Simulation summary

Calculations on tetragonal CsN3 (I4/mcm) with r2SCAN shifted to the HSE06 gap yield a RI at 589 nm (polarization ⊥ c) of 1.86 and a real part of the refractive index for E ∥ c at 589 nm of 1.51.

Calculations on SrScNpO6 (P-31c) with r2SCAN shifted to the HSE06 gap yield a RI at 589 nm (polarization ⊥ c) of 2.15 and a real part of the refractive index for E ∥ c at 589 nm of 1.97.

Calculations on SrPt(PO4)2 (C2/m) with r2SCAN shifted to the HSE06 gap yield an index of refraction at 589 nm along a principal axis tilted 21° from a of 1.85, a b-axis refractive index at 589 nm of 1.90 and a principal refractive index at 589 nm (axis inclined 17° to c) of 1.94.

With r2SCAN shifted to the HSE06 gap, we obtain for KHoP4O12 (C2/c) a b-axis refractive index at 589 nm of 1.61, an index of refraction at 589 nm along a principal axis tilted 7° from a of 1.61 and a refractive index at 589 nm approximately along c* of 1.64.

Calculations on PtI4 (Pbca) with r2SCAN+rVV10 shifted to the HSE06 gap yield an index of refraction for a-polarized light (589 nm) of 4.67, a b-axis refractive index at 589 nm of 4.41 and a real part of the refractive index for E ∥ c at 589 nm of 4.98.

Calculations on KTaN2 (I-42d) with r2SCAN shifted to the HSE06 gap yield a RI at 589 nm (polarization ⊥ c) of 2.34 and a real part of the refractive index for E ∥ c at 589 nm of 2.37.

Calculations on TlWF6 (P-1) with r2SCAN+U shifted to the HSE06 gap yield an index of refraction at 589 nm along a principal axis tilted 30° from a of 1.74, a n (λ = 589 nm, E at 30° to b) of 1.76 and a principal refractive index at 589 nm (axis inclined 54° to c) of 1.78.

Calculations on Ag2PtF8 (C2/m) with r2SCAN shifted to the HSE06 gap yield a n (λ = 589 nm, E at 28° to b) of 2.74, a principal refractive index at 589 nm (axis inclined 43° to c) of 2.79 and an index of refraction at 589 nm along a principal axis tilted 28° from a of 3.37.

With r2SCAN shifted to the HSE06 gap, we obtain for Pb2YSbO6 (C2/m) a refractive index at 589 nm approximately along c* of 2.32, a b-axis refractive index at 589 nm of 2.32 and an index of refraction at 589 nm along a principal axis tilted 6° from a of 2.33.

With r2SCAN shifted to the HSE06 gap, we obtain for Nb3Sb(PO4)6 (R3) a RI at 589 nm (polarization ⊥ c) of 1.94 and a real part of the refractive index for E ∥ c at 589 nm of 1.92.

Calculations on HfV2O6 (Cm) with r2SCAN+U shifted to the HSE06 gap yield a n (λ = 589 nm, E at 15° to b) of 2.25, a principal refractive index at 589 nm (axis inclined 32° to c) of 2.26 and an index of refraction for a-polarized light (589 nm) of 2.43.

With r2SCAN shifted to the HSE06 gap, we obtain for Rb2TlPaF8 (I-4m2) a RI at 589 nm (polarization ⊥ c) of 1.60 and a real part of the refractive index for E ∥ c at 589 nm of 1.61.

Calculations on Nb3O5 (Cc) with r2SCAN shifted to the HSE06 gap yield a principal refractive index at 589 nm (axis inclined 5° to c) of 2.29, a refractive index (589 nm, nearly ⊥ bc plane) of 2.97 and a b-axis refractive index at 589 nm of 3.61.

Calculations on C28H16Cu2F8N2O10 (P-1) with r2SCAN+rVV10 shifted to the HSE06 gap yield an index of refraction at 589 nm along a principal axis tilted 19° from a of 1.52, a principal refractive index at 589 nm (axis inclined 58° to c) of 1.79 and a n (λ = 589 nm, E at 37° to b) of 1.83.

Calculations on Cs2LaYSe4 (P2/m) with r2SCAN+rVV10 shifted to the HSE06 gap yield a refractive index n for 589 nm light polarised normal to (001) of 2.33, a b-axis refractive index at 589 nm of 2.43 and an index of refraction for a-polarized light (589 nm) of 2.44.

Calculations on Mg3Fe4Mo6O24 (P-1) with r2SCAN+U shifted to the HSE06 gap yield a n (λ = 589 nm, E at 42° to b) of 2.28, a n (λ = 589 nm, E at 50° to b) of 2.37 and an index of refraction at 589 nm along a principal axis tilted 36° from a of 2.44.

Calculations on TlMnFeCl5 (P-1) with r2SCAN+U+rVV10 shifted to the HSE06 gap yield a refractive index at 589 nm approximately along c* of 1.94, a n (λ = 589 nm, E at 6° to b) of 1.94 and an index of refraction at 589 nm along a principal axis tilted 14° from a of 1.95.

With r2SCAN shifted to the HSE06 gap, we obtain for Mg3ReN4 (Pmn21) an index of refraction for a-polarized light (589 nm) of 1.29, a b-axis refractive index at 589 nm of 1.69 and a real part of the refractive index for E ∥ c at 589 nm of 1.86.

With r2SCAN+rVV10 shifted to the HSE06 gap, we obtain for Cs2NiP2S6 (P21/c) a principal refractive index at 589 nm (axis inclined 46° to c) of 2.07, a b-axis refractive index at 589 nm of 2.11 and an index of refraction at 589 nm along a principal axis tilted 10° from a of 2.31.

Calculations on HgInSeCl (P3m1) with r2SCAN+rVV10 shifted to the HSE06 gap yield a RI at 589 nm (polarization ⊥ c) of 2.60 and a real part of the refractive index for E ∥ c at 589 nm of 2.69.

Calculations on K2SrPuF8 (I-4m2) with r2SCAN shifted to the HSE06 gap yield a RI at 589 nm (polarization ⊥ c) of 1.49 and a real part of the refractive index for E ∥ c at 589 nm of 1.50.

Calculations on CrP5O15 (P21/m) with r2SCAN+U+rVV10 shifted to the HSE06 gap yield a principal refractive index at 589 nm (axis inclined 15° to c) of 0.11, a b-axis refractive index at 589 nm of 1.68 and an index of refraction at 589 nm along a principal axis tilted 28° from a of 1.86.

With r2SCAN shifted to the HSE06 gap, we obtain for NaFeN (P21/c) a RI (589 nm, ⊥ bc plane) of 2.39, a b-axis refractive index at 589 nm of 3.18 and a real part of the refractive index for E ∥ c at 589 nm of 3.49.

With r2SCAN shifted to the HSE06 gap, we obtain for Na2AmIO6 (R-3) a RI at 589 nm (polarization ⊥ c) of 1.97 and a real part of the refractive index for E ∥ c at 589 nm of 1.98.

With r2SCAN shifted to the HSE06 gap, we obtain for Na3SiS3 (P21/c) an index of refraction at 589 nm along a principal axis tilted 48° from a of 2.03, a principal refractive index at 589 nm (axis inclined 20° to c) of 2.11 and a b-axis refractive index at 589 nm of 2.12.

With r2SCAN shifted to the HSE06 gap, we obtain for LiP2 (P21/c) a refractive index (589 nm, nearly ⊥ bc plane) of 2.85, a principal refractive index at 589 nm (axis inclined 9° to c) of 3.13 and a b-axis refractive index at 589 nm of 3.13.

With r2SCAN shifted to the HSE06 gap, we obtain for TlCaF5 (C2/c) a real part of the refractive index for E ∥ c at 589 nm of 1.50, a b-axis refractive index at 589 nm of 1.50 and a RI (589 nm, ⊥ bc plane) of 1.54.

Calculations on Li3Cr2TiO6 (P-1) with r2SCAN+U shifted to the HSE06 gap yield a n (λ = 589 nm, E at 37° to b) of 2.00, an index of refraction at 589 nm along a principal axis tilted 53° from a of 2.23 and an index of refraction at 589 nm along a principal axis tilted 37° from a of 2.33.

With r2SCAN+rVV10 shifted to the HSE06 gap, we obtain for C18H20N4O4 (P1) a n (λ = 589 nm, E at 9° to b) of 1.65, a refractive index (589 nm, nearly ⊥ bc plane) of 1.84 and a principal refractive index at 589 nm (axis inclined 11° to c) of 2.32.

With r2SCAN+rVV10 shifted to the HSE06 gap, we obtain for CuScTe2 (C2/m) a principal refractive index at 589 nm (axis inclined 49° to c) of 3.52, an index of refraction at 589 nm along a principal axis tilted 22° from a of 4.30 and a b-axis refractive index at 589 nm of 4.40.

With r2SCAN+rVV10 shifted to the HSE06 gap, we obtain for TlIn2AcBr6 (R3) a RI at 589 nm (polarization ⊥ c) of 2.21 and a real part of the refractive index for E ∥ c at 589 nm of 2.26.

Calculations on La3AmZr4O14 (R-3m) with r2SCAN shifted to the HSE06 gap yield a RI at 589 nm (polarization ⊥ c) of 1.98 and a real part of the refractive index for E ∥ c at 589 nm of 1.99.